r2SCAN+U gives Rb3U3Ge2O13 in No. 190 a crystallographic density Dx of 6.19 g cm⁻³ and a ΔE vs. competing phases of -16 meV atom⁻¹. Experimentally, GeTeSe (β) has a density of 5.2 g/cm³ (phase obtained by shock compression). r2SCAN+rVV10 gives GeTeSe in No. 2 a crystallographic density Dx of 4.90 g cm⁻³, a ΔE vs. competing phases of 1 meV atom⁻¹ and a cohesive energy of 3.26 eV atom⁻¹. r2SCAN meta-GGA predicts that scheelite-type RbOsO4 has a crystallographic density Dx of 4.97 g cm⁻³, a ΔE vs. competing phases of -14 meV atom⁻¹ and a cohesive energy of 4.77 eV atom⁻¹. r2SCAN meta-GGA predicts that CuInGa4O8 (copper indium gallium oxide) in No. 216 has a crystallographic density Dx of 6.395 g cm⁻³, a mean nearest-neighbour distance of 2.002 Å, an a-axis lattice constant of 8.471 Å and an average bond length from Ga to its 6 closest atoms of 2.001 Å. r2SCAN+rVV10 gives Bi2SiS5 in No. 33 a crystallographic density Dx of 4.82 g cm⁻³, a ΔE vs. competing phases of 31 meV atom⁻¹ and a cohesive energy of 3.70 eV atom⁻¹. r2SCAN+rVV10 predicts that Ga2SnSe4 (gallium tin selenide) in No. 66 has a crystallographic density Dx of 5.37 g cm⁻³. r2SCAN meta-GGA predicts that intermetallic LaCu4Al in No. 187 has a crystallographic density Dx of 7.14 g cm⁻³. r2SCAN+rVV10 predicts that Cu5InSe4 (copper indium selenide) in No. 1 has a crystallographic density Dx of 6.36 g cm⁻³, a ΔE vs. competing phases of 41 meV atom⁻¹ and a DOS at EF of 0.06 per eV per atom. r2SCAN+rVV10 gives intermetallic Th4Bi3 in No. 220 a crystallographic density Dx of 11.35 g cm⁻³, a ΔE vs. competing phases of 67 meV atom⁻¹, a cohesive energy of 5.29 eV atom⁻¹ and a DOS at EF of 0.89 per eV per atom. r2SCAN meta-GGA predicts that Ga2N (gallium nitride) in No. 8 has a crystallographic density Dx of 6.07 g cm⁻³, a cohesive energy of 3.83 eV atom⁻¹ and a DOS at EF of 0.124 per eV per atom. r2SCAN meta-GGA gives amorphous Co35Fe30P23Si12 (remark: a learned potential made the glass) a dens. of 6.999 g cm⁻³, a CN_avg of 11.335, an average bond distance of 2.492 Å and an energy of formation ΔEf of -0.204 eV atom⁻¹. r2SCAN+rVV10 predicts that K2BaO2 (potassium barium oxide) in No. 164 has a crystallographic density Dx of 3.96 g cm⁻³ and a cohesive energy of 3.77 eV atom⁻¹. Experiment gives NaH3Se2O6 (P21/c) a density of 3.2 g/cm³ (298 K, directly measured density). r2SCAN+rVV10 predicts that sodium trihydrogen selenite (NaH3Se2O6) in No. 14 has a crystallographic density Dx of 3.39 g cm⁻³, a ΔE vs. competing phases of 27 meV atom⁻¹ and a cohesive energy of 3.64 eV atom⁻¹. r2SCAN+rVV10 gives CrZr2AsSe4 in No. 12 a crystallographic density Dx of 5.66 g cm⁻³, a ΔE vs. competing phases of 54 meV atom⁻¹, a cohesive energy of 4.92 eV atom⁻¹ and a DOS at EF of 0.06 per eV per atom. r2SCAN meta-GGA gives Ba6Mn5O13 in C2 a crystallographic density Dx of 5.76 g cm⁻³, a ΔE vs. competing phases of 62 meV atom⁻¹ and a cohesive energy of 5.25 eV atom⁻¹. r2SCAN meta-GGA gives CrAgGe2 (chromium silver germanide) in No. 25 a crystallographic density Dx of 6.58 g cm⁻³, a ΔE vs. competing phases of 56 meV atom⁻¹, a cohesive energy of 3.48 eV atom⁻¹ and a DOS at EF of 0.14 per eV per atom. r2SCAN meta-GGA gives Ti2VN3 (titanium vanadium nitride) in No. 71 a crystallographic density Dx of 5.59 g cm⁻³, a ΔE vs. competing phases of 22 meV atom⁻¹, a cohesive energy of 6.46 eV atom⁻¹ and a DOS at EF of 0.48 per eV per atom. r2SCAN meta-GGA gives ScWN3 (scandium tungsten nitride) in No. 148 a crystallographic density Dx of 7.72 g cm⁻³, a ΔE vs. competing phases of 58 meV atom⁻¹ and a cohesive energy of 6.37 eV atom⁻¹. r2SCAN meta-GGA gives Na2PdH6 in Fm-3m (+3% uniaxial strain along [001]) a crystallographic density Dx of 2.697 g cm⁻³, a mean nearest-neighbour distance of 1.833 Å, a shortest bond length from H to its first coordination sphere of 1.623 Å, a distance from H to its farthest first-shell neighbor of 1.624 Å and an average lateral strain of -0.670 %. r2SCAN meta-GGA gives intermetallic Mg5InSn4 in No. 123 (remark: elastically unstable) a crystallographic density Dx of 5.01 g cm⁻³. r2SCAN meta-GGA predicts that YAlGeO5 in C2/c has a crystallographic density Dx of 4.98 g cm⁻³. r2SCAN+rVV10 gives a-Ge24Ga12Se64 (remark: a learned potential made the glass) a mass density ρm of 4.40 g cm⁻³. r2SCAN meta-GGA gives hafnium germanate (HfGeO4) in No. 141 a crystallographic density Dx of 7.52 g cm⁻³ and a cohesive energy of 6.41 eV atom⁻¹. r2SCAN meta-GGA gives Tc2Si in Pnma a crystallographic density Dx of 9.16 g cm⁻³, a ΔE vs. competing phases of 189 meV atom⁻¹, a cohesive energy of 5.97 eV atom⁻¹ and a DOS at EF of 0.89 per eV per atom. r2SCAN meta-GGA predicts that W2CuAl5 in P4/mmm has a crystallographic density Dx of 8.12 g cm⁻³, a ΔE vs. competing phases of 30 meV atom⁻¹, a cohesive energy of 4.89 eV atom⁻¹ and a DOS at EF of 0.09 per eV per atom. r2SCAN meta-GGA gives ScNbSe4 (scandium niobium selenide) in No. 12 a crystallographic density Dx of 4.458 g cm⁻³, a mean nearest-neighbour distance of 2.484 Å, an a-axis lattice constant of 15.96 Å, a lattice constant b of 5.224 Å, a length of lattice vector c of 8.519 Å and a β (conventional cell) of 107.9 deg. r2SCAN meta-GGA gives Sr5C2Te in No. 13 a crystallographic density Dx of 3.13 g cm⁻³, a ΔE vs. competing phases of 42 meV atom⁻¹, a cohesive energy of 3.85 eV atom⁻¹ and a DOS at EF of 0.27 per eV per atom. r2SCAN+rVV10 gives Ba2Hg6Sc3CrRu4O24 in No. 148 a crystallographic density Dx of 8.45 g cm⁻³, a ΔE vs. competing phases of 66 meV atom⁻¹ and a cohesive energy of 4.77 eV atom⁻¹. r2SCAN meta-GGA gives intermetallic ScMg2Ag2 in No. 65 a crystallographic density Dx of 4.95 g cm⁻³. r2SCAN+rVV10 predicts that intermetallic Pd4Pt2Au3Bi in No. 139 has a crystallographic density Dx of 16.37 g cm⁻³, a ΔE vs. competing phases of 41 meV atom⁻¹, a cohesive energy of 4.51 eV atom⁻¹ and a DOS at EF of 0.58 per eV per atom. r2SCAN meta-GGA gives Ta3Co8Ni in P4/mmm a crystallographic density Dx of 12.53 g cm⁻³, a cohesive energy of 5.64 eV atom⁻¹ and a DOS at EF of 0.472 per eV per atom. optB86b-vdW gives CaAg2(CO3)2 in No. 148 a crystallographic density Dx of 4.54 g cm⁻³ and a ΔE vs. competing phases of 36 meV atom⁻¹.